[r2SCAN] Ruddlesden-Popper strontium orthotitanate (I4/mmm, no. 139): magnetic moment = 0.00 μB/formula unit
[MS0] GdSn3 (P4/mmm): magnetic moment = 0.00 μB/formula unit
[r2SCAN] Ti15MoS32 (R-3m): magnetic moment = 0.00 μB/formula unit
[r2SCAN+rVV10] NiHf₂GeTe₅ (P3̄m1, no. 164): magnetic moment = 0.00 μB/formula unit
[r2SCAN] CsUAgS₃ (Cmcm, no. 63): magnetic moment = 2.00 μB/formula unit
[r2SCAN] Eu₂LuNbO₆ (P2₁/c, no. 14): magnetic moment = 0.00 μB/formula unit
[r2SCAN+U] Na₆VF₈ (Fm3̄m, no. 225): magnetic moment = 3.0 μB/formula unit
[PBE] Y₄Co₂NiAl₁₆ (P4/mmm, no. 123): magnetic moment = 0.00 μB/formula unit
[r2SCAN] Rb₂Np₃HfO₁₂ (R3̄m, no. 166): magnetic moment = 0.00 μB/formula unit
[r2SCAN] MnZn5 (P4/mmm): magnetic moment = 3.44 μB/formula unit
[PBEsol+SOC] Dy2RePt3Si4 (P-4m2) (remark: another spin order may be lower): magnetic moment = 9.34 μB/formula unit
[r2SCAN+rVV10] Zr₅S₂ (C2/c, no. 15): magnetic moment = 0.00 μB/formula unit